Within r2SCAN, ErO2STm [P3m1] is found to have an electron effective mass m* of 0.67 m0.
GaTeZr [P4/nmm] was studied in r2SCAN, where its Ga 4s orbital occupancy per atom equals 1.1, its Ga 4s-band center vs. EF (occupied states) equals -5.88 eV, its Ga 4p orbital occupancy per atom equals 2.1, its Ga 4p-band center vs. EF (occupied states) equals -2.45 eV, its Zr 4d orbital occupancy per atom equals 3.1 and its Zr 4d-band center vs. EF (occupied states) equals -2.19 eV.
Within r2SCAN+U, FeGe2O8Pa [I-4m2] is found to have a magnetic ordering temperature in the mean-field approximation of 59 K, a Curie–Weiss θ of -54 K, a magnon band width of 6.3 meV, a highest magnon speed of 4.4 km s⁻¹ and a minimum spin-wave velocity of 0.40 km s⁻¹.
Within r2SCAN+rVV10 with HSE06 band edges, P63mc KSnAs(10-10) on F-43m GaSb(110) is found to have a valence-band edge of KSnAs above that of GaSb of -0.15 eV and a conduction-band edge of KSnAs above that of GaSb of 0.09 eV.
Within r2SCAN, ClLaO4W [Pnma] is found to have a dimensionless Fröhlich coupling strength for electrons of 5.87 and an effective LO phonon energy ħω_LO of 42 meV.
Within r2SCAN, CaInSn4 [Cmmm] is found to have a Drude plasma frequency of 6.45 eV, a √⟨v_F²⟩ of 9.36 ×10⁵ m/s, a figure of merit ρ0λ of 11.8 ×10⁻¹⁶ Ω m², a smallest principal plasma frequency of 4.55 eV, an ωp,max of 7.47 eV and a resistivity–mean free path product along the best axis of 9.07 ×10⁻¹⁶ Ω m².
Within r2SCAN with HSE06 band edges, F-site S (S(F)) in LiBeN2H5F4 (lithium hydrazinium fluoroberyllate) [Pna2_1] (4a site at (0.2, 0.89, 0.8)) is found to have a zero-phonon transition energy for electron capture by the q = 0 defect of 4.58 eV, a lattice reorganization energy λ (e⁻ capture, initial q = 0) of 1.40 eV, an average vibrational quantum for electron capture by a centre of charge 0 of 125 meV, a classical barrier for electron capture by multiphonon emission at a center of charge 0 of 1.81 eV, an emission maximum assuming radiative electron capture by a center of charge 0 of 3.18 eV and a spectral width of the emission at T = 300 K (e⁻ capture, initial q = 0) of 0.99 eV.
A Mo interstitial (Mo(i)) in monoclinic zirconia [P2_1/c] was studied in DD-RSH-CAM (remark: further charges may be stable), where its trap level Et − Ev (3+/2+) equals 3.46 eV, its trap depth Ec − Et (3+/2+) equals 2.81 eV, its trap level Et − Ev (2+/+) equals 4.02 eV, its trap depth Ec − Et (2+/+) equals 2.26 eV, its trap level Et − Ev (+/0) equals 4.99 eV and its trap depth Ec − Et (+/0) equals 1.28 eV.
Within r2SCAN, Mg3O6W [R-3] is found to have a B/G of 2.00, a longitudinal sound velocity of 6.73 km s⁻¹, a shear sound velocity of 3.68 km s⁻¹, an average sound speed v_avg of 4.11 km s⁻¹, a ΘD of 552 K and a minimum lattice contribution to the thermal conductivity of 1.6 W m-1 K-1.
ordered GaTe0.25Se0.5S0.25 [Pm] was studied in HSE06+D3(BJ), where its lowest zone-centre optic mode frequency (negative when imaginary) equals 57.35 cm⁻¹.
Rb2KPdF6 [I4/m] was studied in HSE06, where its largest absolute integrated magnetization in any Pd atomic sphere equals 0.62 μ_B and its largest absolute integrated magnetization in any F atomic sphere equals 0.12 μ_B.
amorphous ZnGaMgOx (Zn:Ga:Mg = 58:24:18) was studied in r2SCAN+rVV10 (remark: a learned potential made the glass), where its minimum thermal conductivity κ_min at 300 K from the Cahill model equals 1.0 W m-1 K-1, its Cahill-Pohl minimum thermal conductivity at high temperature equals 1.1 W m-1 K-1, its P-wave velocity VP equals 5.32 km s⁻¹ and its S-wave velocity equals 2.72 km s⁻¹.